crystal	symmetry	theory	result
NbP2	C2/m	BLYP	conventional cell volume (Z = 4) 205.9 Å³; volume per atom 17.16 Å³
Nb3Rh	Pm-3n	LDA	unit cell volume 130.6 Å³; number of atoms in the cell 8
Hf2RuN3	I4/mmm, no. 139	HSE06	cell volume (12 atoms) 133.1 Å³
ordered Rb0.5Na0.5MnAs	P4/nmm, no. 129	r2SCAN	volume of the conventional unit cell 284.8 Å³; number of atoms in the cell 12
NaMoGeP3	P3m1, no. 156	r2SCAN+rVV10	cell volume V (Z = 1) 112.1 Å³
In2GaAl2Sb5	R3m, no. 160	r2SCAN+D3(BJ)-ATM	unit cell volume (hexagonal axes) 935.3 Å³; number of formula units Z 3
Al3GaN2P2	Cmm2	r2SCAN	volume of the conventional unit cell 239.6 Å³; number of atoms in the cell 16; volume per atom 14.97 Å³
Hg2HfCl6	C2/m, no. 12	r2SCAN+rVV10	unit cell volume (Z = 2) 529.0 Å³
RbK2NaBr4	P2/m, no. 10	r2SCAN	cell volume V 281.6 Å³; number of formula units Z 1
Ti3Ir3Si2Ge	P-6, no. 174	PET-MAD-S 1.6 (machine-learned potential)	unit-cell volume 131.4 Å³; number of atoms in the cell 9
MgHf3Os2Cu	I4mm, no. 107	r2SCAN	unit cell volume 250.7 Å³; number of formula units Z 2; volume per atom 17.91 Å³
WMoSe6	Amm2, no. 38	rev-vdW-DF2	volume of the conventional unit cell 392.1 Å³; number of formula units Z 2
Cs2HgAsI6	Fm-3m, no. 225	r2SCAN+rVV10	unit cell volume (40 atoms) 1655 Å³
LuSeCl	Pbcn, no. 60	r2SCAN+D4	unit cell volume 1125 Å³; number of formula units Z 12
MgTeO4	F-43m	MS1	unit cell volume 640.3 Å³; number of formula units Z 4
KBaLaI6	Fdd2	r2SCAN	cell volume 4137 Å³; number of atoms in the cell 72
Ti2TaN3	Immm, no. 71	SevenNet-l3i5 (machine-learned potential)	cell volume 120.5 Å³; number of formula units Z 2
CaPd2Pb	Immm, no. 71	MACE-MPA-0 (machine-learned potential)	conventional cell volume (8 atoms) 164.9 Å³; volume per atom 20.62 Å³
FeInO4	P2_1/c, no. 14	r2SCAN	unit cell volume 130.1 Å³; number of formula units Z 2
Na2PdF6	Fm-3m, no. 225	SevenNet-0+D3(BJ) (machine-learned potential)	conventional cell volume 493.2 Å³; number of formula units Z 4; volume per atom 13.70 Å³
Rb2RhInH6	Fm-3m, no. 225	r2SCANh	unit cell volume (40 atoms) 587.2 Å³
PbCdTe2	Cm, no. 8	rev-vdW-DF2	unit cell volume 271.6 Å³; number of formula units Z 2; volume per atom 33.96 Å³
vanadium monoxide	P4/nmm, no. 129	PBEsol	unit-cell volume (Z = 2) 34.71 Å³
Ti15MnC8	R3m, no. 160	PBEsol	unit-cell volume (hexagonal axes, Z = 3) 918.0 Å³
Ca4VO5	I4/m, no. 87	r2SCAN+U	conventional cell volume (20 atoms) 258.6 Å³; volume per atom 12.93 Å³
MgPb2SSe2	P-3m1, no. 164	r2SCAN	volume of the conventional unit cell (Z = 1) 153.0 Å³
strontium zinc oxide	P3_121, no. 152	HSE06	unit cell volume (12 atoms) 183.0 Å³
NaOH	R3m	PBEsol	unit cell volume (hexagonal axes, 9 atoms) 90.67 Å³; volume per atom 10.07 Å³
CaCo2B2O7	R3c	PBE+U	cell volume (hexagonal axes) 1024 Å³; number of atoms in the cell 72; volume per atom 14.22 Å³
AuInTe2	I4/mcm, no. 140	PBE	cell volume 433.9 Å³; number of atoms in the cell 16; volume per atom 27.12 Å³
alpha-MnMoO4-type chromium vanadate	-	r2SCAN+U	volume of the unit cell 564.5 Å³; number of atoms in the cell 48; volume per atom 11.76 Å³
elpasolite Rb2NaGaF6	-	HSE06	volume of the conventional unit cell 607.2 Å³; number of formula units Z 4